Simulation summary

Crystal, Symmetry, Functional, Result
Mg3Co2Ga7, "C2/c, #15", DFT (r2SCAN), energy above hull 0.0 meV/atom; cohesive energy 3.08 eV/atom; states at Fermi level 0.39 per eV per atom; unenhanced Sommerfeld coefficient 11.0 mJ/(mol K²); density 5.79 g/cm³
TmAsSe, Pnma, DFT (r2SCAN), energy above hull 0.0 meV/atom; states at Fermi level 0.009 per eV per atom; unenhanced Sommerfeld coefficient 0.06 mJ/(mol K²); density 8.32 g/cm³